Simulation summary

crystal, symmetry, system, measured, functional, remark, result
Ca2Pt2Al, Immm, -, -, PET-OMAD-S (machine-learned potential), -, cell volume per atom 20.7 Å³ per atom
NaBC, P-6m2, -, -, r²SCAN shifted to the HSE06 gap, -, "theoretical absorption onset energy minus bandgap 0.99 eV; E_onset (direct absorption, α = 10/μm) 2.03 eV; ideal solar cell efficiency for a 0.5 μm thick absorber with direct absorption only 9.5 %"
AuAlSn, C2/m, -, -, r²SCAN, -, bare plasma frequency ωpl 5.99 eV; root mean square (RMS) electron velocity on the Fermi surface 9.88 ×10⁵ m/s; ρλ 14.6 ×10⁻¹⁶ Ω m²; lowest free-carrier plasma energy 4.77 eV; plasma frequency along the direction where it is highest 6.78 eV; product of resistivity and electron mean free path along the most favourable axis 12.4 ×10⁻¹⁶ Ω m²
P-3m1 HfTe2(0001)/F-43m AlAs(110), -, -, -, r²SCAN+rVV10 with HSE06 band edges, this method failed a lab check: a barrier's change between two metals on one substrate, electron injection barrier 1.07 eV; hole injection barrier 0.91 eV
Na3PaV2Te6, C2/m, -, -, r²SCAN+rVV10, -, theoretical Eg^dir 0.70 eV; theoretical fundamental gap including spin–orbit effects 0.61 eV
RuPd3, Pm-3m, -, -, RPA@r²SCAN, -, formation enthalpy 0.18 eV/atom
Rb3Mg2USe6, C2/m, -, -, r²SCAN+rVV10, -, energy above the convex hull 0.0 meV/atom; E_coh per atom 3.84 eV/atom; mass density 4.99 g/cc; formation energy E_f calculated with spin–orbit coupling (SOC) -1.490 eV/atom
MgP2, Cmce, electrons as charge carriers, -, r²SCAN with spin–orbit coupling, -, Seebeck coefficient α for a doping density of 1e+18/cm³ at 900 K -488 μV/K; Seebeck coefficient α for a doping density of 1e+19/cm³ at 900 K -305 μV/K; Seebeck coefficient α for a doping density of 1e+20/cm³ at 900 K -177 μV/K
Ba2LaAg5Se6, C2/m, positive charge carriers (holes), -, HSE06 with spin–orbit coupling, -, maximum power factor divided by relaxation time at room temperature 3.5 ×10¹⁰ W/(m K² s); maximum power factor divided by relaxation time at 600 K 8.4 ×10¹⁰ W/(m K² s); maximum power factor divided by relaxation time at 900 K 16 ×10¹⁰ W/(m K² s)
Y5Ta2O12, C2/m, -, -, r²SCAN, has imaginary modes; without LO-TO splitting, ω_max(Γ) 770 cm-1
Cd0.875Zn0.125Se/MgTe0.25Se0.75 heterojunction on a (001) Zn0.25Cd0.75Se substrate, -, -, -, HSE06 with spin–orbit coupling, -, CBM of the second layer relative to the first layer 1.23 eV; VBM of the first layer relative to the second layer 0.254 eV; theoretical band gap of the first layer 1.44 eV; theoretical band gap of the second layer 2.92 eV
Ba3Ga4, Immm, -, -, r²SCAN, -, compression modulus 28 GPa
a-Co52Fe36B12, -, -, -, r²SCAN, a learned potential made the glass, ρ 8.09 g/cc
Li3Ge2Cl7, Cmc21, -, -, r²SCAN, -, energy above the convex hull 58 meV/atom; E_coh per atom 3.23 eV/atom; mass density 2.55 g/cc
CoMnV4O12, C2, -, -, r²SCAN+U, -, largest atomic magnetic moment 4.10 μB; magnetisation μ0M 0.38 T; ferromagnetic stabilization energy relative to the lowest competing magnetic order 1 meV per magnetic atom
BOF, Cm, -, -, r²SCAN and r²SCAN+rVV10, signs depend on the cell's orientation, 42 component of the linear electro-optic tensor r 1.38 pm/V; 62 component of the linear electro-optic tensor r 1.30 pm/V; 31 component of the linear electro-optic tensor r -0.51 pm/V; 21 component of the linear electro-optic tensor r 0.49 pm/V; 23 component of the linear electro-optic tensor r 0.49 pm/V; 53 component of the linear electro-optic tensor r -0.44 pm/V
Fd-3m ZrW2(110)/Cmce BaB2Se6(001) interface, -, -, -, r²SCAN+rVV10, -, shortest distance across the interface 2.10 Å; interface dipole Δ 0.34 eV
Mg2ZnAs2, P3m1, -, -, r²SCAN, -, shear modulus μ 30.2 GPa; tensile modulus 78.0 GPa; Poisson ratio 0.29; mass density 4.38 g/cc; hydrostatic bulk modulus 62.6 GPa; universal elastic anisotropy index 0.95
Ge(BF4)2, C2, -, -, r²SCAN+rVV10, -, elastic stiffness constant C46 -0.4 GPa
HfTi2Ni4As4, Pm, electrons as charge carriers, -, HSE06 with spin–orbit coupling, -, Seebeck coefficient α for a doping density of 1e+18/cm³ at 900 K 2 μV/K; Seebeck coefficient α for a doping density of 1e+19/cm³ at 900 K 1 μV/K; Seebeck coefficient α for a doping density of 1e+20/cm³ at 900 K -3 μV/K; Seebeck coefficient α for a doping density of 1e+21/cm³ at 900 K -36 μV/K
LaLuNi6Cu4, P6/mmm, -, -, MACE-MPA-0 (machine-learned potential), -, Debye temperature ΘD from the average sound velocity 347.7 K
Sc4FeZn3, P4/mmm, -, -, r²SCAN, -, site-resolved magnetic moment (Fe) 2.40 μB
Na3VO4·3H2O, R3, -, -, r²SCAN, -, magnitude of CQ(V) 3.73 MHz; highest zero-field quadrupole resonance frequency of the V nuclei 0.800 MHz
ZrTa2Mn3, P4/mmm, -, -, r²SCAN, -, resistivity–mean free path product along the worst axis 14.6 ×10⁻¹⁶ Ω m²; charge-current spin polarization Pj -1 %
marcasite-type osmium diphosphide, -, -, "formation enthalpy = -31.5 kcal/mol, or -0.455 eV/atom (298 K)", B3LYP, -, formation enthalpy -0.57 eV/atom
IrGaAl4, I4_1/amd, -, -, r²SCAN, -, D(EF) 0.31 per eV per atom
2H-NbS2, P63/mmc, -, -, r²SCAN+rVV10, -, Nb-site Vzz -6.88 ×10²¹ V/m²; electric field gradient asymmetry η at the niobium nucleus 0.00; magnitude of CQ(Nb) 53.2 MHz; highest zero-field quadrupole resonance frequency of the Nb nuclei 8.87 MHz; S-site Vzz -1.57 ×10²¹ V/m²; electric field gradient asymmetry η at the sulfur nucleus 0.00
Zr2Ni2Pd2InAl, P-4m2, -, -, r²SCAN, -, unscreened Drude plasma energy 4.15 eV; first (lowest) plasmon energy 14.13 eV; solar absorptance αs (opaque) 47 %; luminous transmittance of a 10 nm thick film 30 %; width of the photon-energy range with hyperbolic dispersion 0.00 eV; interband ε2 averaged over 800–2500 nm 30
CdBeS2, Pna2_1, "Cl substituting for S, Wyckoff site 4a, (x, y, z) = (0.05, 0.6, 0.66), atomic chemical potentials minimizing the defect formation energy", -, r²SCAN with HSE06 band edges, -, defect formation enthalpy with the Fermi energy at midgap 0.45 eV
In27AsP26, F-43m, -, -, an optimally tuned hybrid with spin-orbit coupling, -, theoretical energy gap 1.44 eV
Y2Ni2Al3, C2/m, -, -, r²SCAN, -, elastic stiffness constant C44 87.8 GPa; elastic stiffness constant C55 57.4 GPa; elastic stiffness constant C66 51.6 GPa; elastic stiffness constant C15 -3.9 GPa; elastic stiffness constant C25 -9.2 GPa; elastic stiffness constant C35 25.3 GPa
MgZrCd, P4/nmm, -, -, r²SCAN, -, mass density 5.820 g/cc; mean nearest-neighbour (NN) spacing 3.038 Å; length of lattice vector a 3.204 Å; cell length c 12.67 Å; ⟨d⟩ from the Cd site to its 12 NNs 3.112 Å